DFT results

At the HSE level, Sr2SnO4 [Cmce] (under 10 GPa) shows a maximum distance from O to its first-shell neighbors of 2.032 Å and a dilatation ΔV/V of -6.680 %.
At the r²SCAN+D3(BJ) level, beta-V2O5 (under uniaxial strain of +3% in the [010] direction) shows a maximum distance from O to its first-shell neighbors of 1.910 Å and a ⟨ε⊥⟩ of -1.382 %.
At the r²SCAN level, Sr2Cu3O5 [Immm] (-2.25% biaxial strain in the (001) plane) shows a maximum distance from O to its first-shell neighbors of 2.165 Å and an out-of-plane strain normal to (001) of 2.054 %.
According to HSE, SiO2 [Cc] ((001) plane strained biaxially by +1.5%) has a maximum distance from O to its first-shell neighbors of 1.610 Å.
At the r²SCAN+D3(BJ) level, α-AuO2F6 (under 4 GPa) shows a maximum distance from O to its first-shell neighbors of 1.134 Å and a dilatation ΔV/V of -12.15 %.